DFT results

formula & space group & functional & magnitude of m$_{s}$(Np) with SOC [μ_B] \\
\hline
NpI$_{5}$ & P$\bar{1}$ & r2SCAN+rVV10 & 2.88 \\